DFT results

Compound & Space group & Theory & Remark & Net moment per formula unit [μB] \\
\hline
Eu3WC7 & Cmcm & PBE+U & another spin order may be lower & 21.63 \\
sodium hafnium manganese hydride NaHfMnH$_{6}$ & F$\bar{4}$3m & PBE & - & 0.00 \\
cesium thallium uranium sulfide CsTl$_{2}$U$_{3}$S$_{8}$ & Cm & r2SCAN+rVV10 & - & 5.00 \\
magnesium beryllium oxide MgBe$_{2}$O$_{3}$ & Cc & HSE06 & - & 0.00 \\
LaBiOSe$_{2}$ & P4/nmm & optB86b-vdW & - & 0.00 \\
Ni2V4O9 & Cc & r2SCAN & - & 2.00 \\
ZrMoCr intermetallic & Imma & r2SCAN & - & 0.00 \\
barium lead vanadium oxide Ba$_{3}$Pb$_{3}$V$_{4}$O$_{16}$ & R$\bar{3}$m & r2SCAN & - & 0.00 \\